Calculated properties

Compound & Symmetry & Method & Result \\
\hline
RbK2Au3As2 & R-3m & r²SCAN+rVV10 & volume of the conventional unit cell (hexagonal axes, 24 atoms) 654.2 Å³ \\
FeIr$_{2}$B & P6$_{3}$/mmc & DFT-r2SCAN & conventional cell volume 96.48 Å³; number of formula units Z 2; volume per atom 12.06 Å³ \\
Ca3Ga2O6 & I4/mmm & DFT-HSE06 & unit-cell volume (Z = 2) 269.6 Å³ \\
Sb$_{4}$Se$_{3}$S$_{3}$ & P2/m & DFT (LDA) & volume of the conventional unit cell 242.1 Å³; number of formula units Z 1; volume per atom 24.21 Å³ \\